Calculated properties

At the DFT-r2SCAN level, SrLaCuO4 [Cmmm] shows a unit cell volume (Z = 4) of 369.0 Å³. At the DFT-r2SCAN level, Ba3Nb2O2(PO4)4 [P-1] shows a unit cell volume of 410.4 Å³ and a number of formula units Z of 1. At the DFT-r2SCAN level, Mo4Cu [I4/m] shows a unit cell volume of 149.9 Å³ and a number of formula units Z of 2. At the DFT (LDA) level, D022 NbAl3 [I4/mmm] shows a unit cell volume of 122.9 Å³, a number of atoms in the cell of 8 and a volume per atom of 15.36 Å³. According to DFT-r2SCAN, Cu2HfS3 [P21/m] has a volume of the unit cell of 227.6 Å³ and a number of formula units Z of 2. At the r2SCAN+rVV10 level, Ba4PtNi [C2/m] shows a unit cell volume (12 atoms) of 519.6 Å³. According to DFT-r2SCAN, CsBaAsS4 [Pnma] has a unit-cell volume (Z = 4) of 854.0 Å³. According to DFT-PBEsol, D019 WCo3 [P63/mmc] has a unit cell volume (8 atoms) of 89.18 Å³ and a volume per atom of 11.15 Å³. At the DFT-PBEsol level, K3BiAs6Se12 [P-3] shows a volume of the unit cell of 611.9 Å³ and a number of atoms in the cell of 22. According to DFT-r2SCAN, AlTa4S8 [P63/mmc] has a unit-cell volume (26 atoms) of 464.6 Å³. According to DFT-r2SCAN, Sr3Nb4O12 [P4/mmm] has a unit-cell volume of 256.1 Å³, a number of atoms in the cell of 19 and a volume per atom of 13.48 Å³. At the MACE-MPA-0 (machine-learned potential) level, Y2CuZnAs2O2 [P-4m2] shows a cell volume V of 133.8 Å³, a number of formula units Z of 1 and a volume per atom of 16.72 Å³. At the DFT-r2SCAN level, Sr2(BH4)I3 [P3m1] shows a unit cell volume of 261.6 Å³ and a number of atoms in the cell of 10. According to DFT-r2SCAN, HfMoN2 [P63/mmc] has a unit cell volume (8 atoms) of 87.20 Å³. At the OFR2 level, CrB-type HfPt shows a unit cell volume of 146.7 Å³ and a number of atoms in the cell of 8. At the r2SCAN+U level, LaCuO3 [Pnma] shows a volume of the unit cell of 231.0 Å³, a number of atoms in the cell of 20 and a volume per atom of 11.55 Å³. According to MACE-MPA-0 (machine-learned potential), ZrSi4C4Sn [Imm2] has a unit cell volume of 264.7 Å³, a number of formula units Z of 2 and a volume per atom of 13.24 Å³. At the DFT-PBEsol level, Hf2VC2 [R-3m] shows a unit cell volume (hexagonal axes) of 193.9 Å³ and a number of atoms in the cell of 15. At the DFT-r2SCAN level, ordered Hf0.4Ti0.6N [I4/mmm] shows a unit-cell volume of 208.8 Å³, a number of atoms in the cell of 20 and a volume per atom of 10.44 Å³. At the PET-OMat-S (machine-learned potential) level, TiMoN2 [Cc] shows a unit-cell volume of 319.9 Å³ and a number of atoms in the cell of 32. According to PBE+U, Gd2AgSiP [Cmc21] has a cell volume V of 461.6 Å³ and a number of atoms in the cell of 20. According to DFT-PBEsol, Mn6GeGa [Amm2] has a volume of the conventional unit cell (16 atoms) of 185.6 Å³. According to r2SCAN+rVV10, SrCaTbBiO6 [P-1] has a cell volume V (20 atoms) of 286.4 Å³ and a volume per atom of 14.32 Å³. According to r2SCAN+rVV10, SbB2CO6 [P-1] has a volume of the conventional unit cell (40 atoms) of 526.8 Å³. At the r2SCAN+U level, FeTaV2O8 [P1] shows a cell volume V of 126.5 Å³ and a number of atoms in the cell of 12. At the DFT-r2SCAN level, PaScRu2 [Fm-3m] shows a conventional cell volume (Z = 4) of 293.6 Å³. According to DFT-r2SCAN, Pt2Ni2SiGe3 [Pm] has a volume of the unit cell of 116.6 Å³, a number of atoms in the cell of 8 and a volume per atom of 14.58 Å³. According to PET-OMat-S (machine-learned potential), NaCl-type CaTe has a volume of the unit cell of 262.1 Å³ and a number of formula units Z of 4. At the r2SCAN+U level, Na2CdMnCl6 [R3] shows a unit-cell volume (hexagonal axes, Z = 3) of 711.3 Å³. According to DFT-r2SCAN, Ca3P2 [C2/m] has a volume of the unit cell of 816.3 Å³ and a number of atoms in the cell of 30. According to PET-OMat-S (machine-learned potential), Cs2NaMnF6 [Fm-3m] has a unit cell volume of 699.5 Å³ and a number of atoms in the cell of 40. According to r2SCAN0, NaBO2 [R-3c] has a unit-cell volume (hexagonal axes, Z = 18) of 761.8 Å³.